At the r²SCAN+rVV10 level, monoclinic Al4(P2S6)3 (C2, #5) shows a F_vib(50 K) of 54 meV atom⁻¹, a F_vib(100 K) of 52 meV atom⁻¹, a F_vib(200 K) of 41 meV atom⁻¹, a F_vib(298 K) of 22 meV atom⁻¹, a F_vib(600 K) of -77 meV atom⁻¹ and a F_vib(1000 K) of -265 meV atom⁻¹.

According to DFT (r2SCAN), double perovskite Sr2InSbO6 has a F_vib(50 K) of 58 meV atom⁻¹, a F_vib(100 K) of 56 meV atom⁻¹, a F_vib(200 K) of 45 meV atom⁻¹, a F_vib(298 K) of 25 meV atom⁻¹, a F_vib(600 K) of -72 meV atom⁻¹ and a F_vib(1000 K) of -257 meV atom⁻¹.